According to DFT-HSE06, OZn (temperature: 300) has a lattice thermal conductivity (LTC) along the highest-LTC direction, HSE06-BTE, 300 K of 58.54 W/m-K, an average isotopically pure lattice thermal conductivity at 300 K (BTE, HSE06) of 62.91 W/m-K, a relative contribution of four-phonon processes to the scattering of heat-carrying modes at 300 K, from the Boltzmann transport equation with HSE06 of 11.9 %, a phonon mean-free-path at a normalised accumulated thermal conductivity of 0.5 at 300 K (Peierls–Boltzmann equation, HSE06) of 190.4 nm, an a-axis lattice thermal conductivity at 300 K (BTE, HSE06) of 55.81 W/m-K and a lattice thermal conductivity κb at 300 K from HSE06 BTE calculations of 55.81 W/m-K. Experiment gives it a thermal conductivity of 60 W/(m K) (wurtzite, in the basal plane).